Simulation summary

Compound; Space group; Case; Method; Remark; Result
MgNi7As2; I4/mmm, no. 139; -; r2SCAN; -; "avg. Bader vol. (Mg) 4.9 Å^3; avg. Bader vol. (Ni) 13.0 Å^3; avg. Bader vol. (As) 15.0 Å^3"
BaCa3TiAs4; P-43n, no. 218; -; r2SCAN; -; calculated bandgap energy 1.52 eV
amorphous cobalt-iron-boron (57 at.% Co, 28 at.% Fe and 15 at.% B); -; -; r2SCAN; a learned potential made the glass; "harmonic lattice specific heat C_V at 100 K 0.229 J g⁻¹ K⁻¹; harmonic lattice specific heat C_V at 150 K 0.322 J g⁻¹ K⁻¹; harmonic lattice specific heat C_V at 200 K 0.375 J g⁻¹ K⁻¹; harmonic lattice specific heat C_V at 250 K 0.408 J g⁻¹ K⁻¹; harmonic lattice specific heat C_V at room temperature 0.429 J g⁻¹ K⁻¹; harmonic lattice specific heat C_V at 400 K 0.453 J g⁻¹ K⁻¹"
amorphous Ge25Se38Te37; -; -; r2SCAN with HSE06's shift; "a learned potential made the glass; this method failed a lab check: Tauc gap, between like materials"; calculated Tauc bandgap E_g 1.008 eV
CdTeSe (25.7% Se); F-43m, no. 216; random alloy; HSE06; -; calculated bandgap energy 1.46 eV
MgMnV5O12; P1, no. 1; -; r2SCAN+U; -; "zz component of the Mg electric-field-gradient tensor in its principal axis system 1.26 ×10²¹ V/m²; quadrupole asymmetry parameter for magnesium 0.53; abs(C_Q) for Mg 6.05 MHz; highest-frequency Mg NQR line 1.73 MHz; zz component of the Mn electric-field-gradient tensor in its principal axis system -4.21 ×10²¹ V/m²; quadrupole asymmetry parameter for manganese 0.63"
YRhPO; P4/nmm; (100) surface, 11.7 Å film; PBEsol+DMFT; -; "largest lasting magnetic moment of any d shell in the paramagnetic regime 0.029 μB; largest instantaneous d-shell magnetic moment 1.203 μB; mass enhancement factor 1.046"
Mo(110)–corundum-structured In2O3(0001) interface; -; -; r2SCAN+rVV10; this method failed a lab check: a work of adhesion's change between two substrates; "ideal work of separation 1.89 J m-2; W_adh (upper limit 2 × metal surface energy) 1.89 J m-2; wetting angle 116 °"